HSE gives Li2Zn3SnN4 (space group I-42m) a calculated band gap E_g of 1.48 eV.

r²SCAN predicts that Zn3AlGa4 (space group R-3m) has a calculated band gap E_g of 0.00 eV.

r²SCAN0 gives TlInP2Se6 (space group P-1) (on the r2SCAN+rVV10 structure) a calculated band gap E_g of 3.03 eV.

r²SCAN gives ZnMg2TeO6 (space group R3) a calculated band gap E_g of 2.99 eV.